Computed values

r²SCAN+rVV10 predicts that LiHgPaCl<sub>6</sub> (space group P-31c) has an E<sub>f</sub> of -1.85 eV per atom.